DFT results

| formula | symmetry | functional | opaque-surface solar absorptance α_sol [%] | visible light transmittance of a 10 nm film [%] | energy width ΔE of the hyperbolic window [eV] | average interband ε₂ between 800 and 2500 nm |
|---|---|---|---|---|---|---|
| Ag4PoSe | Amm2 | DFT-r2SCAN | 63 | 42 | 0.00 | 10 |